Within PBEsol+DMFT, CoPt3Cu4 [P-1] is found to have an electronic heat capacity coefficient γ of 72.144 mJ/(mol K²).
the Co4PtNi (11-20) surface [P6/mmm] (4.0 Å thick film) was studied in PBEsol+DMFT, where its electronic heat capacity coefficient γ equals 258.24 mJ/(mol K²).
Within PBEsol+DMFT, the MgLaPd2Ge2 (10-10) surface [P-3m1] (11.2 Å thick film) is found to have an electronic heat capacity coefficient γ of 9.144 mJ/(mol K²).
molybdenum (Mo) [Fddd] was studied in PBEsol+DMFT, where its electronic heat capacity coefficient γ equals 1.799 mJ/(mol K²). In experiments on Mo (Im-3m), the Sommerfeld coefficient is 1.83 mJ/(mol K²).
Hf2Cr3Fe [R-3m] was studied in PBEsol+DMFT, where its electronic heat capacity coefficient γ equals 21.384 mJ/(mol K²).
Within PBEsol+DMFT, TiCoGe [P-62m] (at 2.5 gigapascals) is found to have an electronic heat capacity coefficient γ of 8.349 mJ/(mol K²).
Within PBEsol+DMFT, Ni5SiS2 [I4/mmm] is found to have an electronic heat capacity coefficient γ of 12.744 mJ/(mol K²).
Within PBEsol+DMFT, rhombohedral Ni3Se2 [R32] is found to have an electronic heat capacity coefficient γ of 8.510 mJ/(mol K²).